With r2SCAN, we obtain for GdKO3Pd (C2/m) a density of 6.44 g/cm³, an energy above competing phases of 1 meV/atom and a cohesive energy of 5.08 eV/atom. Calculations on Ba2NbO6Y (Fm-3m) with r2SCAN yield a density of 6.06 g/cm³, an energy above competing phases of -68 meV/atom and a cohesive energy of 6.56 eV/atom. In the lab, it shows a density of 6.11 g/cm³.